compound, space group, method, result
ScZrRuAg, P4mm, r²SCAN, occupation n_4d per Ag atom 9.7; mean energy of the filled silver 4d states measured from the Fermi level -5.40 eV
Au2HfIn, Fm-3m, r²SCAN, occupation n_5p per In atom 2.7; mean energy of the filled indium 5p states measured from the Fermi level -4.09 eV
K2TlCdCl5, Immm, r2SCAN+rVV10, occupation n_3p per K atom 6.0; mean energy of the filled potassium 3p states measured from the valence band edge -11.55 eV; occupation n_6s per Tl atom 2.0; mean energy of the filled thallium 6s states measured from the valence band edge -3.28 eV; occupation n_6p per Tl atom 0.6; occupation n_4d per Cd atom 10
Na2U2O5F2, I4/mmm, r2SCAN+U, occupation n_2p per F atom 5.6; mean energy of the filled fluorine 2p states measured from the valence band edge -4.29 eV